Computed values

[r²SCAN] NaLiMoO4 (space group R-3): net moment per formula unit = 0.00 μB
[GGA-PBEsol] Cu9Al (space group Pbcm, #57): magnetic moment = 0.00 μB per formula unit
[GGA-PBE] MnAu2 (space group I4/mmm, #139): magnetic moment = 4.03 μB per formula unit
[r²SCAN+U] LiAcNpO5 (space group C2/c): magnetic moment per formula unit = 0.00 μB